Computed values

Nb4WSi3 in I4/mcm was studied in DFT (r2SCAN), where its unit cell volume (Z = 4) equals 500.2 Å³.
Co8CN3 in C2/m was studied in PET-OMat-S (machine-learned potential), where its unit cell volume equals 219.4 Å³ and its number of formula units Z equals 2.
Within DFT (r2SCAN), hexagonal YMg$_{2}$Ga$_{6}$ in P6/mmm is found to have a unit cell volume (Z = 1) of 170.3 Å³.
Within DFT (r2SCAN), hexagonal LaHfAu$_{2}$Ga$_{2}$ in P-6m2 is found to have a unit cell volume of 125.2 Å³ and a number of atoms in the cell of 6.